DFT results

Calculations on electron transport in orthorhombic SnCu2Se2S (Cmc21) with HSE06 with spin–orbit coupling yield a maximum PF/τ at 300 K of 3.5 ×10¹⁰ W/(m K² s), a maximum PF/τ at 600 K of 14 ×10¹⁰ W/(m K² s) and a maximum PF/τ at 900 K of 23 ×10¹⁰ W/(m K² s).

Calculations on a hexagonal niobium nitride (10-10)/FeNi3 (110) stack with r2SCAN+rVV10 yield a W_sep of 2.72 J/m^2, a shortest nearest-neighbor distance across the interface of 1.84 Å and a V_CPD of 1.32 eV.